{"compound": "MnFeGa12", "space_group": "Pm", "method": "r2SCAN", "number of 3d electrons per manganese atom in filled states": 5.8, "Mn 3d-band center vs. EF (occupied states) [eV]": -2.46, "number of 3d electrons per iron atom in filled states": 6.9, "Fe 3d-band center vs. EF (occupied states) [eV]": -2.22, "number of 4s electrons per gallium atom in filled states": 1.1, "Ga 4s-band center vs. EF (occupied states) [eV]": -6.07}
{"compound": "quadruple perovskite HoCu3Mn4O12", "method": "r2SCAN+U", "number of 2p electrons per oxygen atom in filled states": 5.0, "O 2p-band center vs. EF (occupied states) [eV]": -4.29}
{"compound": "Nd3InS6", "space_group": "Pnnm, No. 58", "method": "r2SCAN+rVV10", "ρ_calc [g cm⁻³]": 5.39, "formation energy ΔEcp relative to the most competing phases [meV per atom]": -24}
{"compound": "Ba2NF(10-14) on AlInAs2(100) [zincblende (110)]", "method": "r2SCAN+rVV10 with HSE06 band edges", "valence band offset (Ba2NF relative to AlInAs2) [eV]": 0.44, "conduction band offset (Ba2NF relative to AlInAs2) [eV]": 0.88}
{"compound": "CdGe8S", "space_group": "R3m, No. 160", "system": "temperature: 300", "method": "r2SCAN", "lattice contribution to the c-axis thermal conductivity at room temperature from Boltzmann transport theory at the r2SCAN level [W/mK]": 7.96, "relative increase in r²SCAN κ_lat at room temperature on removing phonon-isotope scattering [%]": 8.6}
{"compound": "spinel ZnIn2O4", "space_group": "Fd-3m", "system": "Cl on O's site", "method": "HSE06", "trap level Et − Ev (+/0) [eV]": 2.92, "trap depth Ec − Et (+/0) [eV]": 0.03}
{"compound": "CsVS2", "space_group": "C2/c", "system": "at 300 K", "method": "r2SCAN+rVV10", "lattice thermal conductivity κL of an individual 100 nm crystallite along the a axis [W/mK]": 1.2, "intragrain lattice thermal conductivity along b for a grain size of 100 nm [W/mK]": 0.58, "grain-interior phonon thermal conductivity parallel to c at 100 nm grain size [W/mK]": 4.5}
{"compound": "MgCdTe2", "space_group": "R3m, No. 160", "system": "V_Mg", "method": "HSE06", "remark": "further charges may be stable", "trap level Et − Ev (2+/0) [eV]": 0.50, "trap depth Ec − Et (2+/0) [eV]": 1.72, "trap level Et − Ev (0/-) [eV]": 0.69, "trap depth Ec − Et (0/-) [eV]": 1.53, "trap level Et − Ev (-/2-) [eV]": 0.78, "trap depth Ec − Et (-/2-) [eV]": 1.44}
{"compound": "MgHfNbAg", "space_group": "P4mm, No. 99", "method": "r2SCAN", "volume [Å³/atom]": 19.1}
{"compound": "Ra2EuTeO6", "space_group": "Fm-3m, No. 225", "method": "r2SCAN", "g(EF) [per eV per atom]": 0.10}
{"compound": "Zr3ZnN", "space_group": "Cmcm", "method": "r2SCAN", "Zr-projected mean phonon frequency [cm-1]": 174, "Zn-projected mean phonon frequency [cm-1]": 153, "N-projected mean phonon frequency [cm-1]": 469}
{"compound": "Fe2Pt8Au", "space_group": "C2/m, No. 12", "method": "r2SCAN", "total DOS at the Fermi energy calculated with SOC [per eV per atom]": 0.70}
{"compound": "Pd2As", "space_group": "Cmc21, No. 36", "method": "HSE06 + SOC", "intrinsic carrier concentration at room temperature [cm^-3]": 1.1e+21, "intrinsic carrier concentration at 600 K [cm^-3]": 1.2e+21, "intrinsic carrier concentration at 900 K [cm^-3]": 1.3e+21}
{"compound": "potassium niobate/silver niobate, pseudomorphic on GdScO3(001)", "method": "a dielectric-dependent hybrid + SOC", "valence band offset (KNbO3 relative to AgNbO3) [eV]": -0.717, "calculated energy gap of KNbO3 [eV]": 2.932, "calculated energy gap of AgNbO3 [eV]": 2.268}
{"compound": "Ba2SeS", "space_group": "R-3m", "method": "r2SCAN and r2SCAN+rVV10", "wavenumber of the highest-lying longitudinal polar phonon [cm-1]": 238}
{"compound": "LiCu2SbS4", "space_group": "I-42m, No. 121", "system": "on the lattice of LiCu2BiS4", "method": "HSE06", "lowest optical phonon frequency at Γ (imaginary shown as negative) [cm-1]": 73.92}
{"compound": "Ba2B10O17", "space_group": "P-1, No. 2", "method": "r2SCAN", "calculated E_gap [eV]": 6.47}
{"compound": "Mg7Sn2Sb2", "space_group": "R-3m, No. 166", "system": "temperature: 300, bands: hse06, carriers: electrons, doping: 19", "method": "r2SCAN's bands fitted to HSE06's (with spin-orbit coupling)", "HSE06 band gap of the underlying bands, including spin–orbit coupling [eV]": 0.12}
{"compound": "NiP2TeO8", "space_group": "P21/m, No. 11", "method": "HSE06", "calculated Eg^dir [eV]": 5.03, "calculated Eg (with SOC) [eV]": 4.97}
{"compound": "InSnCu2", "space_group": "P-3m1, No. 164", "system": "2 + 2 superlattice", "method": "r2SCAN", "volume [Å³/atom]": 18.5}
{"compound": "ZrRh4Pt7", "space_group": "P-1, No. 2", "method": "r2SCAN", "calculated E_gap [eV]": 0.00}
{"compound": "Ba3Lu2O5F2", "space_group": "I4/mmm, No. 139", "method": "r2SCAN", "number of 2p electrons per oxygen atom in filled states": 5.1, "centre of gravity of the occupied O 2p states with respect to the top of the valence band [eV]": -1.79, "number of 2p electrons per fluorine atom in filled states": 5.8, "centre of gravity of the occupied F 2p states with respect to the top of the valence band [eV]": -4.35}
{"compound": "GaAl3As4", "space_group": "P-43m, No. 215", "method": "G0W0@r2SCAN (with r2SCAN's spin-orbit coupling added)", "calculated spin-orbit-corrected G0W0 minimum direct gap [eV]": 2.27, "calculated minimum direct gap minus fundamental gap from G0W0 with spin-orbit coupling [eV]": 0.19}
{"compound": "CaMgNi", "space_group": "Pnma, No. 62", "method": "r2SCAN", "volume [Å³/atom]": 21.0}